1. W2Mo2Se7Te (space group P3m1): DFT-LDA electron effective mass m* 0.66 mₑ
2. HfGeSi2O8 (space group P2_1): GGA-PBEsol electron effective mass m* 0.66 mₑ
3. GeS (space group R3m): r²SCAN (remark: doubtful: it relaxed to a cell whose proportions differ from the given one's by over 8%) electron effective mass m* 0.27 mₑ
4. Pb3TeO6 (space group Cmcm), cell parameters taken from Pb3SeO6: rev-vdW-DF2 electron effective mass m* 0.54 mₑ
5. HfSiS4 (space group I41/amd): GGA-PBEsol electron effective mass m* 0.33 mₑ
6. NaNCO (space group R3m): SCAN electron effective mass m* 0.62 mₑ
7. Ba2CaWO6 (space group Fm-3m): r²SCAN electron effective mass m* 0.88 mₑ
8. CrSI (space group F-43m): r2SCAN+rVV10 electron effective mass m* 0.57 mₑ
9. Rb4I3Br (space group Pm-3m): GGA-PBEsol electron effective mass m* 0.34 mₑ
10. BaPb3Se4 (space group Pm-3m): GGA-PBE electron effective mass m* 0.14 mₑ
11. beta-Li3Sb, biaxial ε∥ = -0.8%, (001) plane: PBEsol+D3(BJ) electron effective mass m* 0.36 mₑ
12. ScInGaN3 (space group P3m1): GGA-PBEsol electron effective mass m* 0.37 mₑ
13. rutile SnO2 (space group P42/mnm), +1.5% biaxial strain in the (001) plane: GGA-PBEsol electron effective mass m* 0.17 mₑ; vs experimental value: unstrained SnO2 (P42/mnm): electron mass 0.3 m_e (density-of-states)
14. ZnO, biaxial ε∥ = -2.25%, (0001) plane: GLLB-SC electron effective mass m* 0.23 mₑ; vs experimental value: unstrained ZnO (P63mc): electron mass 0.26 m_e (average over directions if wurtzite)
15. AgNCO (space group R3m), cell parameters taken from NaNCO: DFT-LDA electron effective mass m* 0.63 mₑ
16. Al2SeS (space group R3m): optB88-vdW electron effective mass m* 0.48 mₑ
17. Hf3TiO8 (space group Immm), +3% uniaxial strain along [100]: GGA-PBEsol (remark: doubtful) electron effective mass m* 1.57 mₑ
18. GaAlN2 (space group P3m1): PBEsol+D3 electron effective mass m* 0.23 mₑ
19. cubic BAs (space group F-43m), biaxially strained by +1.6% in the (111) plane, cell otherwise fixed: GFN1-xTB (tight binding) electron effective mass m* 0.36 mₑ
20. orthorhombic PbBr2: r²SCAN electron effective mass m* 0.80 mₑ
21. LuNbO4 (space group P-4m2): r2SCAN+D3(BJ)-ATM (remark: doubtful) electron effective mass m* 0.67 mₑ
22. zincblende SiGe, biaxially strained by -1.5% in the (001) plane, cell otherwise fixed: GFN1-xTB (tight binding) (remark: doubtful: the gap is so narrow that the bands may be inverted) electron effective mass m* 0.30 mₑ
23. rocksalt BaO (space group Fm-3m): GGA-PBEsol electron effective mass m* 0.49 mₑ; vs experimental value: BaO (phase not stated): electron mass 0.86 m_e (500 to 700 K, polaron, Hall mobility)
24. TiOS (space group P213): mBJ electron effective mass m* 1.42 mₑ